Computed values

monoclinic AlTeS<sub>3</sub> (P2<sub>1</sub>/c) by r2SCAN+rVV10 → high-frequency edge of the phonon DOS 514 cm^-1, maximum longitudinal phonon frequency at the Gamma point 510 cm^-1, average phonon frequency ⟨ω⟩ 226 cm^-1, first-moment Debye temperature 433 K, widest phononic band gap 69 cm^-1, ZPE 41.9 meV per atom